Compound & Space group & Theory & Average TD-DFT excitation energy of the F-center absorption band [eV] & TD-DFT energy of the lowest component of the F-centre absorption band [eV] & F-centre absorption band splitting by time-dependent density functional theory [eV] \\
\hline
Rb6OBr4 & #167 & TDDFT on the F centre (PBE0, in an embedded cluster) & 2.01 & 1.81 & 0.45 \\